{"compound": "ScInGa2O6", "space_group": "Cm", "method": "SevenNet-0+D3(BJ) (machine-learned potential)", "conventional cell volume [Å³]": 243.5, "number of formula units Z": 2}
{"compound": "SrMg3P", "space_group": "Pm-3m", "method": "r2SCAN", "conventional cell volume [Å³]": 137.8, "number of atoms in the cell": 5}
{"compound": "Be2SiO4", "space_group": "R-3", "method": "PBE+D3", "conventional cell volume (hexagonal axes) [Å³]": 1118, "number of atoms in the cell": 126}
{"compound": "SrCo2V2O8", "space_group": "I4_1cd", "method": "r²SCAN+U", "conventional cell volume (Z = 8) [Å³]": 1270}